Calculated properties

La7Pt3 (P63mc), (10-11) surface, ending in Pt over 2 La and, on the other side, ending in 3 La over La; r2SCAN; average surface formation energy: 0.92 J m⁻²; mean tensile surface stress τ (in-plane average): 0.6 N/m
La2GaSb4 (P-4m2); r²SCAN+rVV10; La 5d PDOS at E_F (states/eV/La atom): 0.33; La 4f PDOS at E_F (states/eV/La atom): 0.072; Ga 4s PDOS at E_F (states/eV/Ga atom): 0.087; Ga 4p PDOS at E_F (states/eV/Ga atom): 0.12; Sb 5s PDOS at E_F (states/eV/Sb atom): 0.031; Sb 5p PDOS at E_F (states/eV/Sb atom): 0.17
ordered Cd0.25Hg0.75S0.25Te0.75 (Pmm2, no. 25); MVS; calculated direct band gap: 1.015 eV
CsH2N (Cm, no. 8), +2% biaxial strain parallel to (100); PET-MAD-S 1.6 (machine-learned potential) (remark: doubtful: it relaxed to a cell whose proportions differ from the given one's by over 8%); lowest Γ-point phonon frequency excluding acoustic modes (imaginary reported as negative): 27.04 cm-1
Ta2Te3 (C2/m, no. 12), neutral Te vacancy, 4i site at (0.4, 0, 0.03), Te-rich conditions; r²SCAN+rVV10; defect formation enthalpy ΔH_f: 2.46 eV
Li4CuAsBrCl (Imm2, no. 44); PET-OMat-S (machine-learned potential) (remark: without LO-TO splitting); highest-frequency Γ mode without LO–TO splitting: 427 cm-1
MnSi2 (I4/mmm); PBEsol; average DOS within approximately ±0.2 eV of the Fermi level: 0.306 states/eV per atom; mean Fermi velocity ⟨v_F⟩: 4.050 10⁵ m/s; DOS spin polarization near E_F: 62.43 %; G_Hill: 128.5 GPa; E_Hill: 318.3 GPa; elastic constant C11: 282.6 GPa
SrNiTeO6 (P312); r²SCAN and r²SCAN+U (remark: signs depend on the cell's orientation); linear electrooptic coefficient r22 (ionic term): 0.88 pm/V; linear electrooptic coefficient r41 (ionic term): -0.28 pm/V
LaPdGa6 (P4/mmm); r2SCAN; relative change in cell parameter a (%) for a relative volume change of 1%: 0.38; % change in c per 1% change in cell volume: 0.24
Ba2SnS3F2 (Pnma, no. 62), conduction-band electrons; HSE06+SOC; thermopower at 900 K for a doping level of 1e+18 cm⁻³: -646 μV K⁻¹; thermopower at 900 K for a doping level of 1e+19 cm⁻³: -449 μV K⁻¹; thermopower at 900 K for a doping level of 1e+20 cm⁻³: -254 μV K⁻¹; thermopower at 900 K for a doping level of 1e+21 cm⁻³: -80 μV K⁻¹
RbSrMoF6 (Imma, no. 74); r²SCAN+U shifted to the HSE06 gap; refractive index n_a at 589 nm: 1.50; b-axis refractive index at 589 nm: 1.52; real part of the refractive index for E ∥ c at 589 nm: 1.52
CaCuSb (P63/mmc, no. 194), Sb self-interstitial; HSE06 (remark: further charges may be stable); acceptor ionization energy (0/−1): 0.00 eV; trap depth E_c − E_t (0/−1): 0.29 eV
NiPtCu (I4mm, no. 107); r2SCAN; imaginary part of the interband dielectric function at 3 eV: 11; imaginary part of the interband dielectric function at 5 eV: 5.2
YbSbO4 (I41/amd); PBEsol; cell volume per atom: 14.0 Å³ per atom
BaZr2F10 (C2/c, no. 15); r2SCAN; ΔH_f: -4.11 eV atom⁻¹
La2NiGaSe5 (Cmc21, no. 36); r2SCAN; net spin moment: 0.00 μB per atom